HfPt3/Si(111) interface | r²SCAN with HSE06 band edges (remark: this method failed its lab check) | electron barrier 0.42 eV | hole barrier 0.70 eV